## rhombohedral NaGeP (space group #160)
r2SCAN+rVV10 results
calculated E_g: 0.9 eV

## orthorhombic Al3PAs2 (space group #44), -3% (001) biaxial strain
HSE06 results
calculated E_g: 1.8 eV

## KCdAu3(CN)6 (space group P312)
HSE06 results
calculated E_g: 3.0 eV

## monoclinic RaLuF5 (space group #15)
HSE06 results
calculated E_g: 9.0 eV

## double perovskite Sr2MgUO6
r2SCAN results
calculated E_g: 2.4 eV

## Mg4Ir7Ge6 (space group Im-3m)
r2SCAN results
calculated E_g: 0.0 eV

## orthorhombic Er2TeS2 (space group #71)
HSE06+D3 results
remark: 4f levels left out
calculated E_g: 2.4 eV

## Cu2AsTe4 (space group P-42m)
r2SCAN+rVV10 results
calculated E_g: 0.0 eV